Ni6Sn2P (space group P-62m) / r2SCAN / real dielectric function ε$_1$(633 nm) -5.0 / dielectric loss factor ε″ at 633 nm wavelength 24
tetragonal BaLaCuO$_4$ (space group I4mm), biaxial ε$_∥$ = +2%, (001) plane / MACE-MPA-0 (machine-learned potential) / lowest ω$_{opt}$(Γ) (< 0 if imaginary) 76.63 cm^-1